Simulation summary

ZnCo2Ga (Fm-3m) by DFT (r2SCAN) => conventional cell volume (16 atoms) 182.5 Å³
MoPt2 (C2/m) by EAM (force field) => unit-cell volume (6 atoms) 92.38 Å³
Zr3TeSe3S2 (R3) by DFT (PBEsol) => volume of the unit cell (hexagonal axes, 27 atoms) 681.6 Å³
Al3InSb4 (P-43m) by PET-OMAD-S (machine-learned potential) => unit-cell volume 242.7 Å³, number of formula units Z 1